Simulation summary

Within r2SCAN, Ti2WCu (space group P4/mmm) is found to have a cell volume of 60.68 Å³ and a number of atoms in the cell of 4.
HgZn2SSe2 (space group P3m1) was studied in MS-B86bl, where its volume of the conventional unit cell equals 145.3 Å³ and its number of atoms in the cell equals 6.
Within r2SCAN+rVV10, Cs2MgGeF6 (space group Fm-3m) is found to have a volume of the unit cell of 642.0 Å³ and a number of formula units Z of 4.
ZnCd5Se2Te4 (space group P3m1) was studied in PET-OMat-S (machine-learned potential), where its volume of the conventional unit cell equals 396.0 Å³ and its number of formula units Z equals 1.
Within EAM (force field), MoFe (space group Cmme) is found to have a volume of the conventional unit cell (8 atoms) of 110.9 Å³.
GeMoO4 (space group C2/m) was studied in HSE06, where its unit cell volume (Z = 4) equals 242.2 Å³.
Within r2SCAN, HgZn4Se2Te3 (space group R3m) is found to have a unit cell volume (hexagonal axes) of 825.7 Å³ and a number of formula units Z of 3.
Fe3Co2Cu7 (space group P-4m2) was studied in EAM (force field), where its volume of the conventional unit cell equals 141.4 Å³ and its number of formula units Z equals 1.
Within HSE06, Ba2HfS4 (space group I4/mmm) is found to have a unit cell volume of 382.3 Å³, a number of atoms in the cell of 14 and a volume per atom of 27.31 Å³.
Ga2AlSe2S2 (space group P-3m1) was studied in r2SCAN+rVV10, where its unit cell volume equals 309.4 Å³, its number of atoms in the cell equals 14 and its volume per atom equals 22.10 Å³.
GdYBiO2 (space group I4mm) was studied in r2SCAN, where its cell volume (Z = 2) equals 205.1 Å³ and its volume per atom equals 20.51 Å³.
Ta7S12 (space group C2/m) was studied in r2SCAN+rVV10, where its volume of the conventional unit cell (38 atoms) equals 704.9 Å³.
Within r2SCAN, Rh2NiSb (space group I4/mmm) is found to have a volume of the unit cell (Z = 2) of 115.3 Å³.
Within r2SCAN, Ca6Al7O16F (space group I-42d) is found to have a unit-cell volume (Z = 4) of 1709 Å³ and a volume per atom of 14.24 Å³.
Within MACE-MPA-0 (machine-learned potential), elpasolite cesium silver indium chloride is found to have a unit cell volume (40 atoms) of 1224 Å³.
Within r2SCAN, CsCl-type TiRu is found to have a unit-cell volume (Z = 1) of 28.92 Å³.